Calculated properties

Na2NpPuN4 in P2/m, at 300 K / DFT-r2SCAN / median speed (heat carriers along the best direction) 2.6 km/s / median lifetime (heat carriers along the best direction) 5.8 ps
KPbIrH6 in P3m1 / HSE06+BSE / energy of the lowest bright exciton 2.565 eV
Pt2CuIn in Cmmm / DFT-HSE06 / calculated band gap 0.00 eV
Mg(BF4)2 in C2/m / r²SCAN+rVV10 / field gradient Vzz (Mg) 1.59 ×10²¹ V/m² / field gradient's asymmetry (Mg) 0.50 / quadrupole coupling size (Mg) 7.67 MHz / highest NQR line (Mg) 2.20 MHz / field gradient Vzz (B) -0.80 ×10²¹ V/m² / field gradient's asymmetry (B) 0.07
Cd3Te2Se in Cc / HSE06 + spin-orbit coupling / undoped conductivity over relaxation time (best conducting, 900 K) 0.0022 ×10¹⁸ per Ω m s / undoped conductivity over relaxation time (second, 900 K) 0.0021 ×10¹⁸ per Ω m s / undoped conductivity over relaxation time (third, 900 K) 0.0021 ×10¹⁸ per Ω m s
Ag2In2Te3Se in C2, interstitial Cl / r²SCAN+rVV10, against HSE06's band edges / defect's donor level, below the conduction-band bottom 0.44 eV / defect's acceptor level, above the valence-band top 0.51 eV / defect's deepest level, from the nearer band edge 0.44 eV
Bi8Se7 in P-3m1 / r²SCAN+rVV10 / mean on site force constant (Bi) 84 N/m / mean on site force constant (Se) 66 N/m
BaRuFeSe6 in P312 / DFT-PBEsol / lowest optical phonon at the zone centre (negative if imaginary) -36.69 cm⁻¹
Fe3Rh in P4/mmm / DFT-r2SCAN / magnetisation 2.23 T / spin polarisation at Fermi level -39 % [experimental value: Fe0.75Rh0.25 (alloy): saturation moment per atom = 2.39 μB (0 K)]
NbPtCu4 in F-43m / DFT-r2SCAN / absorption of a small sphere in water (400 to 700 nm) 11 μm²/μm³ / absorption of a small sphere in water (700 to 1350 nm) 3.7 μm²/μm³
MgZnHg4S5Se in Cm / PET-OMAD-S (machine-learned potential) / transverse speed of sound in a polycrystal 1.610 km/s / elastic Debye temperature 186.8 K
Bi10Te3 in R-3m / r²SCAN+rVV10 / formation energy -0.10 eV/atom